First-principles data

According to DFT-r2SCAN, LaMgPd4In2 in R-3m has a unit cell volume (hexagonal axes, Z = 3) of 469.4 Å³ and a volume per atom of 19.56 Å³.